Ti2Rh (No. 139), substitutional antimony on the titanium site (Sb_{Ti}), 1-in-18 replacement | rMS-RPBEl (remark: doubtful: it includes the strain energy of another functional's geometry) | substitution energy: -0.01 eV
WP4 (No. 15), substitutional tellurium on the phosphorus site (Te_{P}) (next to 2 P and 2 W), 1-in-24 replacement | r²SCAN+SOC (remark: doubtful: it includes the strain energy of another functional's geometry) | substitution energy: 2.39 eV